DFT results

Ag3PSe4 in P-43m by PBEsol -> cell volume 194.5 Å³, number of formula units Z 1